[rev-vdW-DF2] F5N2P (No. 1): unit cell volume (8 atoms) = 132.4 Å³
[MACE-MPA-0 (machine-learned potential)] ScAlSi2 (P-3m1): unit cell volume = 144.0 Å³, number of formula units Z = 2, volume per atom = 18.00 Å³
[r2SCAN] Mo2VN3 (Amm2): unit cell volume = 114.8 Å³, number of atoms in the cell = 12
[r2SCAN] Co3IrSi4 (No. 146): unit cell volume (hexagonal axes) = 271.8 Å³, number of formula units Z = 3
[PBEsol] Co2FN (No. 160): unit cell volume (hexagonal axes) = 129.2 Å³, number of formula units Z = 3
[r2SCAN] RbKMgSb (P4/nmm): unit cell volume (8 atoms) = 343.1 Å³
[r2SCAN] Ge4Ir3PdY2 (No. 115): unit cell volume = 178.8 Å³, number of formula units Z = 1, volume per atom = 17.88 Å³
[r2SCAN] Al2As2GaSb (No. 119): unit cell volume (Z = 2) = 299.9 Å³, volume per atom = 24.99 Å³
[SevenNet-l3i5+D3(BJ) (machine-learned potential)] cadmium cyanamide (No. 166): unit cell volume (hexagonal axes, Z = 3) = 160.7 Å³, volume per atom = 13.39 Å³
[r²SCAN+SOC] CuPdScSn (No. 216): unit cell volume = 270.0 Å³, number of formula units Z = 4, volume per atom = 16.87 Å³
[r2SCAN] Au2CdSiTe4 (I-42m): unit cell volume = 494.0 Å³, number of formula units Z = 2
[r2SCAN] MnFe3Al4 (P4/mmm): unit cell volume = 104.0 Å³, number of atoms in the cell = 8
[r²SCAN+rVV10] Br2MnN2 (No. 12): unit cell volume = 242.2 Å³, number of atoms in the cell = 10, volume per atom = 24.22 Å³
[PBEsol] La4P2SeSi (No. 2): unit cell volume (Z = 2) = 439.3 Å³
[PBEsol] Cd2HgLiMg2 (No. 51): unit cell volume (12 atoms) = 235.7 Å³
[PET-MAD-S 1.6 (machine-learned potential)] Hg3PdGa2Al3 (P-62m): unit cell volume = 168.8 Å³, number of formula units Z = 1